First-principles data

[r²SCAN] tetragonal FeRh₅Ir₂ (space group I4/mmm): maximum sphere-projected spin moment = 3.39 Bohr magnetons
[r²SCAN] tetragonal MgCo₂Ga₂ (space group P4/m): maximum sphere-projected spin moment = 1.25 Bohr magnetons, energy of the lowest competing magnetic order relative to the lowest altermagnetic order = -14 meV per magnetic atom
[r²SCAN] cubic Ca₃Fe₄Ge₄ (space group I-43m): maximum sphere-projected spin moment = 2.65 Bohr magnetons, energy of the lowest competing magnetic order relative to the lowest altermagnetic order = -70 meV per magnetic atom
[r²SCAN] trigonal Ag₂NiTi₂S₆ (space group P-31m): maximum sphere-projected spin moment = 1.33 Bohr magnetons
[r²SCAN] orthorhombic HfCo₆Al₅ (space group Cmmm): maximum sphere-projected spin moment = 0.79 Bohr magnetons
[r²SCAN] UIrGa (space group P-62m): maximum sphere-projected spin moment = 1.91 Bohr magnetons
[r²SCAN] orthorhombic Ti₂VPt (space group Ama2): maximum sphere-projected spin moment = 1.05 Bohr magnetons
[r2SCAN+U] Na2CoO3 (space group C2/m): maximum sphere-projected spin moment = 1.00 Bohr magnetons
[r²SCAN] hexagonal Zr₂Mn₃Al (space group P6₃/mmc): maximum sphere-projected spin moment = 3.38 Bohr magnetons, energy of the lowest competing magnetic order relative to the lowest altermagnetic order = -56 meV per magnetic atom
[r2SCAN+U] Tl2NiSnO6 (space group C2): maximum sphere-projected spin moment = 1.70 Bohr magnetons
[r2SCAN+U+rVV10] monoclinic TlAgMnCl₄ (space group P2₁/m): maximum sphere-projected spin moment = 4.30 Bohr magnetons
[r²SCAN] rhombohedral Sr₃EuRhO₆ (space group R-3c): maximum sphere-projected spin moment = 6.05 Bohr magnetons
[r²SCAN] monoclinic Ti₈VBi₂ (space group C2/m): maximum sphere-projected spin moment = 0.88 Bohr magnetons
[r²SCAN] monoclinic CuCrTiS₄ (space group Cm): maximum sphere-projected spin moment = 2.67 Bohr magnetons
[r2SCAN+rVV10] α-MnTe (space group P6₃/mmc): maximum sphere-projected spin moment = 4.35 Bohr magnetons, avg. spin splitting (VBM − 1 eV to VBM) = 0.267 eV, splitting between spin-up and spin-down bands averaged over the bottom 1 eV of empty states = 0.039 eV, energy of the lowest competing magnetic order relative to the lowest altermagnetic order = 40 meV per magnetic atom; vs expt.: ordered moment 5 μB (NiAs type, for Mn)
[r2SCAN+U] orthorhombic Sr₂Cu₂FeAlO₇ (space group Ima2): maximum sphere-projected spin moment = 3.70 Bohr magnetons, avg. spin splitting (VBM − 1 eV to VBM) = 0.023 eV, splitting between spin-up and spin-down bands averaged over the bottom 1 eV of empty states = 0.011 eV, energy of the lowest competing magnetic order relative to the lowest altermagnetic order = 2.1 meV per magnetic atom
[r²SCAN] tetragonal ZrCrPt₆ (space group P4/mmm): maximum sphere-projected spin moment = 3.36 Bohr magnetons
[r²SCAN] rhombohedral EuCu₅In (space group R-3m): maximum sphere-projected spin moment = 6.74 Bohr magnetons
[r²SCAN] tetragonal EuPd₂As₂ (space group I4/mmm): maximum sphere-projected spin moment = 6.80 Bohr magnetons
[r²SCAN] monoclinic Cr₄As₃ (space group Cm): maximum sphere-projected spin moment = 3.30 Bohr magnetons
[r²SCAN] tetragonal ordered ScIn₀.₅Ga₀.₅ (space group P4/mmm): maximum sphere-projected spin moment = 0.29 Bohr magnetons
[r2SCAN+U+rVV10] trigonal ordered NiI₀.₅Br₁.₅ (space group P-3m1): maximum sphere-projected spin moment = 1.63 Bohr magnetons